First-principles data

Dy2Se3 (space group Pnma) by DFT (r2SCAN) -> Frohlich constant for electrons 0.959, electron polaron binding energy 24 meV, conduction-band polaron mass 0.50 m_e, hole polaron coupling constant (Froehlich alpha) 1.12, hole polaron binding energy 28 meV, hole-polaron mass m_pol 0.62 m_e
KLaTe₂ (space group R3̄m, rhombohedral) by r2SCAN+rVV10 and r2SCAN -> Frohlich constant for electrons 1.83, electron polaron binding energy 38 meV, conduction-band polaron mass 0.82 m_e, hole polaron coupling constant (Froehlich alpha) 1.95, hole polaron binding energy 40 meV, hole-polaron mass m_pol 1.1 m_e
X2-Lu₂O₅Si (space group C2/c, monoclinic) by DFT (r2SCAN) -> Frohlich constant for electrons 2.14, electron polaron binding energy 140 meV, conduction-band polaron mass 0.72 m_e, average energy of the polar longitudinal-optic modes 64 meV
SrIn(BF4)F2 (space group P1) by r2SCAN+rVV10 and r2SCAN -> Frohlich constant for electrons 6.63, hole polaron coupling constant (Froehlich alpha) 14.3, average energy of the polar longitudinal-optic modes 32 meV
MgSnN2 (space group I-42d) by DFT (r2SCAN) -> Frohlich constant for electrons 0.392, electron polaron binding energy 32 meV, conduction-band polaron mass 0.19 m_e, hole polaron coupling constant (Froehlich alpha) 1.15, hole polaron binding energy 96 meV, hole-polaron mass m_pol 2.1 m_e
beta-N₃Na by DFT (r2SCAN) -> Frohlich constant for electrons 5.37, electron polaron binding energy 228 meV, conduction-band polaron mass 7.6 m_e, hole polaron coupling constant (Froehlich alpha) 7.40, average energy of the polar longitudinal-optic modes 40 meV
Ag₆O₆Te (space group R3̄, rhombohedral) by DFT (r2SCAN) -> Frohlich constant for electrons 1.77, electron polaron binding energy 48 meV, conduction-band polaron mass 0.79 m_e, hole polaron coupling constant (Froehlich alpha) 3.24, hole polaron binding energy 90 meV, hole-polaron mass m_pol 4.3 m_e
apatite-type Ba₂FLa₃O₁₂Si₃ by DFT (r2SCAN) -> Frohlich constant for electrons 14.5, hole polaron coupling constant (Froehlich alpha) 7.90, average energy of the polar longitudinal-optic modes 54 meV